## tetragonal TlInTe2 (I4/mcm)
PBEsol, with HSE06's band energies results
weighted mobility of holes: 30 cm²/Vs
ab-plane hole mobility μh for tetragonal, trigonal or hexagonal symmetry: 110 cm²/Vs